Simulation summary

monoclinic Ba4RhAs (space group P21/c, #14) / DFT (r2SCAN) / formation energy per atom -0.61 eV/atom